Simulation summary

Na$_{2}$LiVCl$_{6}$ [R3] was studied in r2SCAN+U, where its T$_{Curie}$ equals 2.6 K, its mean-field estimate of the ordering temperature equals 3.5 K, its Curie-Weiss temperature θ$_{CW}$ equals 3.5 K, its bandwidth of the spin-wave dispersion equals 1.4 meV, its spin wave stiffness parameter D$_{sw}$ equals 6.3 meV Å² and its micromagnetic exchange constant equals 0.02 pJ/m.

A (110)-oriented surface of BaZn$_{2}$Si$_{2}$O$_{7}$ [Cmcm] (terminated by 2 O over Si) was studied in r2SCAN meta-GGA, where its surface relaxation Δz of the outer O atoms (relative to the slab center, outward positive) equals -0.17 Å.

Ti$_{3}$NiGe$_{2}$Si$_{2}$ [Pmm2] was studied in DFT (PBEsol), where its formation energy from the elements equals -0.47 eV per atom.

ZrTi$_{3}$S$_{8}$ [R$\bar{3}$m] (at 6 GPa) was studied in DFT (PBEsol) (remark: doubtful), where its lowest optical phonon frequency at Γ (imaginary shown as negative) equals 76.14 cm^-1.

TlAg2IBr2 [P21/m] was studied in r2SCAN+rVV10, where its formation energy from the elements equals -0.53 eV per atom.

Holes in monoclinic AlNbO$_{4}$ was studied in HSE06 + spin-orbit coupling (remark: The holes are so heavy that they may hop rather than move in bands, which the calculation assumes), where its S at carrier concentration 1e+18 cm⁻³ and T = 900 K equals 879 uV/K, its S at carrier concentration 1e+19 cm⁻³ and T = 900 K equals 681 uV/K, its S at carrier concentration 1e+20 cm⁻³ and T = 900 K equals 482 uV/K and its S at carrier concentration 1e+21 cm⁻³ and T = 900 K equals 284 uV/K.

Within r2SCAN+rVV10, a hexagonal GdInO$_{3}$ (10$\bar{1}$0)/chalcopyrite MgGeP$_{2}$ (001) stack is found to have a work of interfacial separation of 1.27 J m⁻², a minimum distance across the interface d$_{min}$ of 1.61 Å and an interfacial dipole shift of -1.69 eV.

Within HSE06 hybrid DFT, a (110)-oriented surface of Heusler GdAu$_{2}$In (9.8 Å thick film) (remark: doubtful: it includes the strain energy of another functional's geometry) is found to have an E$_{surf}$ of 0.99 J m⁻².

Within r2SCAN meta-GGA, Zr$_{6}$Co$_{2}$Ru [Immm] is found to have a density of states at the Fermi level of 0.92 per eV per atom.

Within r2SCAN+rVV10, a BN/HgI$_{2}$ van der Waals heterostructure is found to have an adhesion energy of 10.7 meV/Å², an interlayer spacing of 3.57 Å and a dipole-induced potential step at the interface of -0.107 eV.

Y2CuB2 [Cmmm] was studied in r2SCAN meta-GGA, where its shortest B–B distance equals 1.70 Å, its Y–B nearest-neighbor distance equals 2.66 Å and its Y–Cu nearest-neighbor distance equals 3.02 Å.

antiperovskite Ca$_{3}$BiN [Pm$\bar{3}$m] (absolute temperature 600 K) was studied in r2SCAN meta-GGA, where its frequency at 50% cumulative lattice thermal conductivity for 100 nm grains equals 114 cm^-1 and its frequency at 90% cumulative lattice thermal conductivity for 100 nm grains equals 304 cm^-1.